{"compound": "C28H16N2", "space_group": "C2/c, monoclinic", "system": "at p = 6 GPa", "method": "rVV10", "longest distance from N to its first shell of neighbours [Å]": 1.345, "change in volume [%]": -18.52}
{"compound": "NaGaO2", "space_group": "R-3m", "system": "+3% biaxial strain in the (0001) plane", "method": "LDA", "lowest optical phonon at the zone centre (negative if imaginary) [cm⁻¹]": 170.0, "mean electronic relative permittivity": 3.671, "long-wavelength refractive index (mean over directions)": 1.916, "birefringence (extraordinary less ordinary index)": -0.222}